Computed values

Within HSE06, Zr3GeP (P1, triclinic) (38% unlike-species pairs, Cm ordering) (remark: doubtful: it includes the strain energy of another functional's geometry) is found to have a total energy with respect to the Cmcm-ordered phase of 118.1 meV per atom.